Computed values

TaTe4Tl3 [I-43m, No. 217] | DFT (PBE) | crystallographic density Dx: 7.13 g/cc | ΔE vs. competing phases: 0 meV atom⁻¹ | cohesive energy per atom: 3.28 eV/atom
L12 FePd3 | r2SCAN meta-GGA | crystallographic density Dx: 10.83 g/cc | cohesive energy per atom: 4.40 eV/atom | N(EF): 0.457 per eV per atom
FeP2W [P6_3/mmc, No. 194] | r2SCAN meta-GGA | crystallographic density Dx: 9.32 g/cc | ΔE vs. competing phases: 25 meV atom⁻¹ | cohesive energy per atom: 5.26 eV/atom | N(EF): 0.33 per eV per atom
Ga5Mg3Sr2 [C222, No. 21] | r2SCAN meta-GGA | crystallographic density Dx: 4.31 g/cc | ΔE vs. competing phases: -5 meV atom⁻¹ | cohesive energy per atom: 2.72 eV/atom | N(EF): 0.28 per eV per atom
AlO4Ta [P2/c, No. 13] | DFT (PBE) | crystallographic density Dx: 7.29 g/cc | cohesive energy per atom: 6.91 eV/atom [measured: AlO4Ta (alumotantite, Pbcn): density = 7.47 g/cm³]
C2LuRe [Pnma, No. 62] | r2SCAN meta-GGA | crystallographic density Dx: 13.29 g/cc | ΔE vs. competing phases: 85 meV atom⁻¹ | cohesive energy per atom: 7.09 eV/atom | N(EF): 0.15 per eV per atom
SrAu2Ge2 [I4/mmm] | r2SCAN meta-GGA | crystallographic density Dx: 9.70 g/cc | cohesive energy per atom: 3.79 eV/atom | N(EF): 0.30 per eV per atom [measured: density = 9.89 g/cm³ (ThCr2Si2 type, X-ray density, X-ray diffraction)]
CsIn3O5 [Pnma, No. 62] | r2SCAN meta-GGA | crystallographic density Dx: 6.56 g/cc | cohesive energy per atom: 4.25 eV/atom
BaMg2Si2 [I4/mmm, No. 139] | DFT (PBE) | crystallographic density Dx: 3.35 g/cc | ΔE vs. competing phases: -8 meV atom⁻¹ | cohesive energy per atom: 3.15 eV/atom | N(EF): 0.24 per eV per atom
Cr3I4Li3Te4 [R3m, No. 160] | r2SCAN meta-GGA | crystallographic density Dx: 4.87 g/cc | cohesive energy per atom: 2.84 eV/atom
NbO [Pm-3m, No. 221] | DFT (PBE) | crystallographic density Dx: 7.15 g/cc | ΔE vs. competing phases: -75 meV atom⁻¹ | cohesive energy per atom: 7.07 eV/atom | N(EF): 0.40 per eV per atom [measured: density = 7.3 g/cm³ (cubic, theoretical density), cohesive energy = 7.3 eV per atom (heat of atomization of crystalline solid)]
Cl4OW [I4, No. 79] | r2SCAN+rVV10 | crystallographic density Dx: 4.09 g/cc | ΔE vs. competing phases: -37 meV atom⁻¹ | cohesive energy per atom: 4.19 eV/atom [measured: density = 3.971 g/cm³ (tetragonal, X-ray density)]